Simulation summary

With r2SCAN with HSE06 band edges, we obtain for a missing Ga atom in LaGaOS2 (Pbcm) (defect formation energy minimized over growth conditions) a ΔEf(q = +1) with the Fermi energy at the VBM of 1.27 eV, a ΔEf(q = 0) with the Fermi energy at the VBM of 2.49 eV, a ΔEf(q = -1) with the Fermi energy at the VBM of 2.61 eV, a ΔEf(q = -2) with the Fermi energy at the VBM of 4.21 eV and a ΔEf(q = -3) with the Fermi energy at the VBM of 5.31 eV. With r2SCAN+rVV10 with HSE06 band edges, we obtain for S on the Zn site in Hg3ZnS4 (mercury zinc sulfide) (P-43m) (defect formation energy minimized over growth conditions) a ΔEf(q = -2) with the Fermi energy at the VBM of 4.10 eV. Calculations on a missing F atom in La3NbO4Se2F2 (Pnma) (4c site (0.06, 0.25, 0.83), most favorable growth conditions for this defect) with r2SCAN with HSE06 band edges (remark: further charges may be stable; By its imaginary polar vibration the perfect crystal would distort at 0 K, and these numbers are for the undistorted form) yield a ΔEf(q = +1) with the Fermi energy at the VBM of -0.88 eV and a ΔEf(q = 0) with the Fermi energy at the VBM of 1.26 eV. Calculations on an interstitial H atom in K3(SeO4)F (I4/mcm) (defect formation energy minimized over growth conditions) with r2SCAN with HSE06 band edges yield a ΔEf(q = +1) with the Fermi energy at the VBM of -1.96 eV, a ΔEf(q = 0) with the Fermi energy at the VBM of 1.82 eV and a ΔEf(q = -1) with the Fermi energy at the VBM of 5.54 eV.